First-principles data

Formula; Space group; System; Theory; Remark; Result
monoclinic Y6Sb2PTe3; C2/m; -; r2SCAN+rVV10; -; resistivity × MFP, worst axis 52.9 ×10⁻¹⁶ Ω m²
orthorhombic rubidium gold chloride Rb2AuCl; Cmcm; uniaxial strain ∥ [010]: -1.2%; r²SCAN; -; calculated smallest direct gap 0.721 eV
AlSn4S6; Cc; -; r2SCAN+rVV10; -; calculated band gap including spin-orbit coupling 0.00 eV
LiPm2FeO6; R-3; 57Fe Mössbauer spectrum; r²SCAN; 4f moments left out; "Fe isomer shift δ (vs. α-Fe) -0.36 mm/s; ΔEQ(Fe) 0.07 mm/s; Vzz(Fe) 0.42 ×10²¹ V/m²; asymmetry parameter η of the Fe EFG tensor 0.16; spin magnetization integrated over the Fe atomic sphere 2.39 Bohr magnetons"